Calculated properties

At the r²SCAN+rVV10 level, rhombohedral NaLuPo₂ [R3̄m] shows a volume of 32.3 Å³ per atom. According to HSE, C24H32CuN8O4S2 [P-1] has a theoretical least direct gap of 3.70 eV. At the r²SCAN level, rhombohedral Ti₂FeNiSb₂ [R3m] shows a rms displacement at 298 K (Ti, c) of 0.066 Å, a rms displacement at 298 K (Ti, perpendicular to c) of 0.067 Å, a rms displacement at 298 K (Fe, c) of 0.062 Å, a rms displacement at 298 K (Fe, perpendicular to c) of 0.060 Å, a rms displacement at 298 K (Ni, c) of 0.065 Å and a rms displacement at 298 K (Ni, perpendicular to c) of 0.068 Å. At the r²SCAN+rVV10 level, tetragonal ordered Cs₂Se₀.₅S₀.₅ [P4/mmm] shows a nearest neighbours (Cs–S) of 3.52 Å and a nearest neighbours (Cs–Se) of 3.59 Å. At the r²SCAN+rVV10 level, trigonal RbKThBr₆ [P3̄1c] shows an electron density of states mass of 31 m_e, an effective density of conduction states at 300 K of 4.3e+21 per cm³, a distance to the next conduction band of 0.00 eV, a hole mass of 6.4 m_e, a hole density of states mass of 10 m_e and an effective density of valence states at 300 K of 8.4e+20 per cm³. According to TM, Sn substituting for Al (site 2 of 2) in Sc3InAl2N6 [Pm] (1 in 8) has a theoretical widest gap near the Fermi level of 1.353 eV and a theoretical gap between filled and empty levels of 0.000 eV. According to HSE06+SOC, orthorhombic Ag₂SnTe₂Se [Cmc2₁] has a undoped conductivity over relaxation time (300 K) of 0.00078 ×10¹⁸ per Ω m s, a undoped conductivity over relaxation time (600 K) of 0.089 ×10¹⁸ per Ω m s and a undoped conductivity over relaxation time (900 K) of 0.49 ×10¹⁸ per Ω m s. According to r²SCAN, tetragonal ZrCu₂Ge₂ [I4/mmm] has a density of states within about 0.2 eV of the Fermi level of 0.320 states/eV per atom. At the r²SCAN level, rhombohedral LaPdO₃ [R3̄c] shows a permittivity at 633 nm (ε1) of 0.17 and a permittivity at 633 nm (ε2) of 8.2. At the r²SCAN level, rhombohedral NaAg₂InBr₆ [R3] shows a r2SCAN gap without the coupling of 1.74 eV. At the r²SCAN level, orthorhombic Sr₅In₂ [Ibam] shows a plasmonic quality −ε1/ε2 at 633 nm of 0.36, a sunlight absorbed by an opaque piece of 44 %, a daylight through a 10 nm film of 33 %, a width of hyperbolic range of 0.00 eV and a mean interband ε2 from 800 to 2500 nm of 28. According to HSE, Ag2Ni2PtO6 [C2/m] has a theoretical band gap of 0.00 eV.